Calculated properties

Calculations on BaPd4Zn8 [I4/mmm] with r²SCAN yield a cell volume per atom of 16.7 Å³/atom.